DFT results

Li2S (Fm-3m) was studied in PBE+D3(BJ), where its cell volume (12 atoms) equals 172.7 Å³ and its volume per atom equals 14.39 Å³.